DFT results

formula; symmetry; system; method; energy of defect formation with the Fermi level at the gap centre [eV]
NaCa2Si3O8(OH); P-1, no. 2; Al substitutional on Si, 2i site, fractional coordinates 0.15, 0.55, 0.78, growth regime where this defect forms most readily; r²SCAN with HSE06 band edges; -0.13